Computed values

We ran PBEsol on TiVMo (Imma) and found that its unit cell volume is 185.8 Å³ and its number of atoms in the cell is 12.

When BiSF (P3m1) is calculated with PET-MAD-S 1.6+D3(BJ) (machine-learned potential), the unit cell volume is 61.23 Å³ and the number of atoms in the cell is 3.

When Fe5Co3 (Im-3m) is calculated with PBEsol, the unit cell volume is 176.0 Å³ and the number of atoms in the cell is 16.

When Ni3Pd (Pmmn) is calculated with SevenNet-l3i5 (machine-learned potential), the unit cell volume (Z = 2) is 96.58 Å³.

When InAl6BN8 (P3m1) is calculated with r²SCAN, the unit cell volume (16 atoms) is 167.7 Å³.

We ran optB88-vdW on HfZrIr2As2 (P-4m2) and found that its unit cell volume is 116.8 Å³ and its number of atoms in the cell is 6.

When IrTe2 (P-3m1) is calculated with vdW-DF-cx, the unit cell volume is 71.97 Å³ and the number of formula units Z is 1.

We ran PBE on CrMoN2 (R-3m) (remark: not the ground state) and found that its unit cell volume (hexagonal axes) is 114.8 Å³ and its number of formula units Z is 3.

We ran PBEsol on TiRuNiAl (P4mm) and found that its unit cell volume (Z = 1) is 52.49 Å³ and its volume per atom is 13.12 Å³.

When HfFe5S6 (P-31m) is calculated with PBEsol (remark: not the ground state), the unit cell volume is 158.4 Å³ and the number of formula units Z is 1.

We ran LDA on Ag2AuCu (P4/mmm) and found that its unit cell volume (Z = 1) is 59.88 Å³.

When AuMg (R-3m) is calculated with PBEsol, the unit cell volume (hexagonal axes) is 103.7 Å³ and the number of formula units Z is 3.

We ran r²SCAN on Cu2As (P4/nmm) and found that its unit cell volume (6 atoms) is 83.64 Å³ and its volume per atom is 13.94 Å³.

We ran LDA on HgZn2SSe2 (P3m1) and found that its unit cell volume (6 atoms) is 134.5 Å³.

We ran PBEsol on beta-tin silicon and found that its unit cell volume (4 atoms) is 60.39 Å³.

When ordered Mg0.5Zn0.5Te (P-4m2) is calculated with HSE06, the unit cell volume (4 atoms) is 125.4 Å³.

When BiInSb2S6 (R3m) is calculated with rVV10, the unit cell volume (hexagonal axes, Z = 3) is 751.5 Å³ and the volume per atom is 25.05 Å³.

We ran MS-B86bl on YCu2GeP (I4mm) and found that its unit cell volume (Z = 2) is 159.4 Å³ and its volume per atom is 15.94 Å³.

When IrRu4Ni3 (P2/m) is calculated with PBEsol, the unit cell volume is 100.0 Å³, the number of atoms in the cell is 8 and the volume per atom is 12.50 Å³.

We ran PET-OMat-S (machine-learned potential) on Li2BiNbO6 (Fm-3m) and found that its unit cell volume is 542.7 Å³ and its number of atoms in the cell is 40.

We ran r²SCAN on Nb2WCN2 (Amm2) and found that its unit cell volume (12 atoms) is 129.4 Å³ and its volume per atom is 10.79 Å³.

We ran r²SCAN+rVV10 on La4AsTe3 (Cmmm) and found that its unit cell volume is 523.0 Å³, its number of atoms in the cell is 16 and its volume per atom is 32.69 Å³.

When Ca2Pd3Cu (R-3m) is calculated with r²SCAN+SOC, the unit cell volume (hexagonal axes) is 327.5 Å³, the number of formula units Z is 3 and the volume per atom is 18.20 Å³.

We ran RPBE+D3 on SnSiO4 (C2) and found that its unit cell volume is 427.0 Å³ and its number of formula units Z is 4.

When Nb2VN3 (P-6m2) is calculated with PET-MAD-S 1.6 (machine-learned potential), the unit cell volume is 60.89 Å³ and the number of atoms in the cell is 6.

We ran r²SCAN on NaLiVF6 (P312) and found that its unit cell volume (9 atoms) is 99.72 Å³ and its volume per atom is 11.08 Å³.

When In3Ga2P4Sb (Cm) is calculated with N12, the unit cell volume is 489.6 Å³ and the number of formula units Z is 2.

We ran PBEsol on K2CdTiO4 (I-4) and found that its unit cell volume (16 atoms) is 277.2 Å³.

We ran PBEsol on Pd7Ge4 (Imm2) and found that its unit cell volume (Z = 2) is 332.3 Å³.

When C14H14Br2N2OZn (P-1) is calculated with r²SCAN+D3(BJ) (remark: doubtful: the cell isn't fully relaxed), the unit cell volume (68 atoms) is 760.3 Å³.

We ran MACE-MPA-0 (machine-learned potential) on Cd3STe2 (I-4m2) and found that its unit cell volume (Z = 2) is 394.7 Å³.

We ran r²SCAN on YbZrO3 (R-3) and found that its unit cell volume (hexagonal axes, 30 atoms) is 409.2 Å³.